crystal & space group & theory & states at the Fermi level [per eV per atom] \\
\hline
Ga$_2$Rh$_4$MgSc & P4/mmm & DFT (r2SCAN) & 0.22 \\
Hf$_4$SiC$_2$S & P$\bar{6}$m2 & DFT (r2SCAN) & 0.38 \\
Au$_3$Ir$_2$Zr$_3$ & P$\bar{6}$2m & DFT (r2SCAN) & 0.51 \\
Li3Sn2 & P21/m & DFT (r2SCAN) & 0.17 \\
Ni5AlP & P4/mmm & DFT (r2SCAN) & 0.15 \\
Al$_6$Zr$_2$Y & P6/mmm & DFT (r2SCAN) & 0.31 \\
ZnCu$_2$Ca$_6$ & Immm & DFT (r2SCAN) & 0.87 \\
Pb$_3$CoLa$_5$ & P6$_3$/mcm & DFT (r2SCAN) & 0.47 \\
Y2Rh5SiB2 & P4/mbm & DFT (r2SCAN) & 0.19 \\
GaLa$_6$Ge$_2$ & Immm & DFT (r2SCAN) & 0.64 \\
NiCoNbB$_2$ & I$\bar{4}$m2 & DFT (r2SCAN) & 0.41 \\
Ir$_2$Ni$_8$W & P$\bar{1}$ & DFT (r2SCAN) & 0.95 \\
IrNi$_2$Mn & P4/mmm & DFT (r2SCAN) & 0.92 \\
InZnAu$_4$Y$_2$ & P4/mmm & DFT (r2SCAN) & 0.45 \\
CoFe$_3$ & R$\bar{3}$m & DFT (r2SCAN) & 0.32 \\
Ga$_2$Zr$_6$B & P$\bar{6}$2m & DFT (r2SCAN) & 1.18 \\